Calculated properties

When Bh-ordered CoPt is calculated with PBEsol, the unit cell volume is 26.18 Å³ and the number of atoms in the cell is 2.